First-principles data

We ran r2SCAN on a self-trapped hole in cubic ZnIn2S4 (Fd-3m) (remark: no self-trapped carrier was found) and found that its stabilisation energy of the self-trapped state is 0.00 eV.
We ran r2SCAN on Ta2Cr4Si5 (Ibam) and found that its net magnetic moment μ is 0.0 μB per atom.
We ran r2SCAN + SOC on w-BAs and found that its intrinsic carrier concentration at 900 K is 2.7e+16 cm^-3.
When Ba3FeSn2O9 (P-3m1) is calculated with r2SCAN+U, the plasma energy is 1.35 eV, the √⟨v_F²⟩ is 3.55 ×10⁵ m/s, the ρ·λ is 98.4 ×10⁻¹⁶ Ω m², the minimum plasma energy ħω_p is 0.92 eV, the maximum plasma energy ħω_p is 1.52 eV and the electrical resistivity times electron mean free path (ρ·λ) for transport along the best axis is 78.8 ×10⁻¹⁶ Ω m².
We ran HSE06 + SOC on electrons as charge carriers in body-centered cubic Ag3PO4 and found that its Seebeck coefficient (1e+18 cm⁻³ doping, 300 K) is -382 μV K⁻¹, its Seebeck coefficient (1e+19 cm⁻³ doping, 300 K) is -193 μV K⁻¹ and its Seebeck coefficient (1e+20 cm⁻³ doping, 300 K) is -59 μV K⁻¹.
When electrons as charge carriers in Na2SnGe2O6(OH)2 (P-1) is calculated with r2SCAN + SOC, the Seebeck coefficient (1e+18 cm⁻³ doping, 300 K) is -381 μV K⁻¹, the Seebeck coefficient (1e+19 cm⁻³ doping, 300 K) is -192 μV K⁻¹ and the Seebeck coefficient (1e+20 cm⁻³ doping, 300 K) is -58 μV K⁻¹.
When Bi6TaO12 (R-3) is calculated with r2SCAN+rVV10, the calculated bandgap energy is 0.0 eV.
When Hf3TaAl8 (R3m) is calculated with r2SCAN, the optical dielectric constant (real part, 633 nm) is 6.6 and the imaginary dielectric function ε2(633 nm) is 30.
We ran r2SCAN on CaIr2Zn9 (I41/amd) and found that its D(EF) with spin-orbit interaction is 0.38 per eV per atom and its cohesive energy including spin-orbit coupling is 2.62 eV/atom.
When Hg4CdTe5 (P3m1) is calculated with r2SCAN+rVV10, the PDOS(EF) of mercury 5d orbitals per eV per atom of Hg is 0.001, the PDOS(EF) of cadmium 4d orbitals per eV per atom of Cd is 0.00, the PDOS(EF) of tellurium 5s orbitals per eV per atom of Te is 0.00 and the PDOS(EF) of tellurium 5p orbitals per eV per atom of Te is 0.007.
When Ti2RuO (Cmcm) is calculated with r2SCAN (remark: the magnetic order is undecided), the maximum magnetic moment on an individual atom is 0.23 μ_B, the saturation magnetic polarisation Js is 0.00 T, the modulus of the electron spin polarization P(EF) is 0.00 % and the energy gain of the FM state over the most stable alternative spin configuration is -1.8 meV per magnetic atom.
When Ba3As2O8(01-12)/orthorhombic cesium lead bromide (010) is calculated with r2SCAN+rVV10, the separation work is 0.570 J/m^2, the shortest distance across the interface is 2.43 Å and the interface dipole (ID) is -1.96 eV.